Sn2Pd2Mg5 (space group Cmce) by r²SCAN => E_form -0.34 eV atom⁻¹
NaSi (space group P3m1) by r2SCAN+D3(BJ) => E_form 0.00 eV atom⁻¹
CoLa3Te (space group Pnma) by r2SCAN+rVV10 => E_form -0.77 eV atom⁻¹
NiMnSrGe2 (space group I-4m2) by r²SCAN => E_form -0.48 eV atom⁻¹
Rh6NbZr (space group P6_3/mmc) by r²SCAN => E_form -0.65 eV atom⁻¹
SnGa2MgO6 (space group P-3m1) by LDA (remark: doubtful: it relaxed to a cell whose proportions differ from the given one's by over 8%) => E_form -2.29 eV atom⁻¹
Pu4SrO12 (space group C2/m) by r²SCAN => E_form -2.84 eV atom⁻¹
TiZr2InN5 (space group Cmc2_1) by r²SCAN => E_form -1.28 eV atom⁻¹
CaMn2Al10 (space group Cmcm) by r²SCAN => E_form -0.23 eV atom⁻¹
AlY5Si5 (space group Cmcm) by r²SCAN => E_form -0.84 eV atom⁻¹
ZnAgSc2 (space group P4/mmm) by SCAN (remark: doubtful: it includes the strain energy of another functional's geometry) => E_form -0.44 eV atom⁻¹
TiIn2RbI6 (space group P1) by r2SCAN+U+rVV10 => E_form -0.85 eV atom⁻¹
Ti4C3 (space group Cmmm) by r²SCAN => E_form -0.96 eV atom⁻¹
HfNbB4 (space group P6/mmm) by r²SCAN => E_form -0.91 eV atom⁻¹
Pd3Sc2Y (space group P4/mmm) by GGA-PBEsol => E_form -0.89 eV atom⁻¹
Hg5S3Te2 (space group I-4m2) by LAK (remark: doubtful: it includes the strain energy of another functional's geometry) => E_form -0.01 eV atom⁻¹